Computed values

Q: What does HSE06+D3 give for Co2Al5 (P63/mmc)?
A: The spin contribution to the Co magnetic moment is 0.00 Bohr magnetons.

Task: estimate the revPBE result for hexagonal LuCo₃B₂ (lutetium cobalt boride) (P6/mmm, no. 191).
Answer: spin contribution to the Co magnetic moment 0.00 Bohr magnetons